DFT results

* GaAlSb2 in Pmn21: LDA unit cell volume 224.6 Å³, number of formula units Z 2